Simulation summary

Formula; Space group; Case; Method; Remark; Result
Mg2ZnWN4; I-42m; hole-type charge carriers; HSE06 + spin-orbit coupling; -; "Seebeck coefficient at 300 K (doping 1e+18 per cm³) 677 μV/K; Seebeck coefficient at 300 K (doping 1e+19 per cm³) 479 μV/K; Seebeck coefficient at 300 K (doping 1e+20 per cm³) 289 μV/K; Seebeck coefficient at 300 K (doping 1e+21 per cm³) 122 μV/K"
Sc2TeSe2; Immm; hole-type charge carriers; HSE06 + spin-orbit coupling; -; "Seebeck coefficient at 300 K (doping 1e+18 per cm³) 333 μV/K; Seebeck coefficient at 300 K (doping 1e+19 per cm³) 153 μV/K; Seebeck coefficient at 300 K (doping 1e+20 per cm³) 55 μV/K; Seebeck coefficient at 300 K (doping 1e+21 per cm³) 38 μV/K"
AgCdAlTe3; Cm; electrons; HSE06 + spin-orbit coupling; -; "Seebeck coefficient at 300 K (doping 1e+18 per cm³) -245 μV/K; Seebeck coefficient at 300 K (doping 1e+19 per cm³) -91 μV/K; Seebeck coefficient at 300 K (doping 1e+20 per cm³) -66 μV/K"
RuSbAs; Pmn21; hole-type charge carriers; r²SCAN + spin-orbit coupling; The undoped crystal's own electrons and holes change the coefficient by 10 μV/K or more up to 10¹⁹ per cm³ at 600 K and up to 10²⁰ at 900 K, and the second set's often at heavier doping and lower temperature too. Those values hang on the gap, and on giving electrons and holes the same relaxation time. r2SCAN usually makes a gap too narrow. HSE06 gives these bands a gap of 0.72 eV; "Seebeck coefficient at 300 K (doping 1e+18 per cm³) 569 μV/K; Seebeck coefficient at 300 K (doping 1e+19 per cm³) 377 μV/K; Seebeck coefficient at 300 K (doping 1e+20 per cm³) 217 μV/K; Seebeck coefficient at 300 K (doping 1e+21 per cm³) 100 μV/K"
PbC12N4H10Cl2; P-1; hole-type charge carriers; HSE06 + spin-orbit coupling; -; "Seebeck coefficient at 300 K (doping 1e+18 per cm³) 691 μV/K; Seebeck coefficient at 300 K (doping 1e+19 per cm³) 493 μV/K; Seebeck coefficient at 300 K (doping 1e+20 per cm³) 295 μV/K; Seebeck coefficient at 300 K (doping 1e+21 per cm³) 99 μV/K"
full-Heusler Ru2TiSi; -; hole-type charge carriers; r²SCAN + spin-orbit coupling; The undoped crystal's own electrons and holes change the coefficient by 10 μV/K or more up to 10¹⁹ per cm³ at 300 K, up to 10¹⁹ at 600 K and up to 10²⁰ at 900 K, and the second set's often at heavier doping and lower temperature too. Those values hang on the gap, and on giving electrons and holes the same relaxation time. HSE06 gives these bands a gap of 0.71 eV; "Seebeck coefficient at 300 K (doping 1e+18 per cm³) 90 μV/K; Seebeck coefficient at 300 K (doping 1e+19 per cm³) 178 μV/K; Seebeck coefficient at 300 K (doping 1e+20 per cm³) 74 μV/K"
CaSnTeO6; P312; holes; r²SCAN + spin-orbit coupling; The holes are so heavy that they may hop rather than move in bands, which the calculation assumes; "Seebeck coefficient at 300 K (doping 1e+18 per cm³) 752 μV/K; Seebeck coefficient at 300 K (doping 1e+19 per cm³) 553 μV/K; Seebeck coefficient at 300 K (doping 1e+20 per cm³) 357 μV/K; Seebeck coefficient at 300 K (doping 1e+21 per cm³) 174 μV/K"
tetragonal lutetium pyrogermanate; -; electron carriers; r²SCAN + spin-orbit coupling; -; "Seebeck coefficient at 300 K (doping 1e+18 per cm³) -381 μV/K; Seebeck coefficient at 300 K (doping 1e+19 per cm³) -193 μV/K; Seebeck coefficient at 300 K (doping 1e+20 per cm³) -58 μV/K"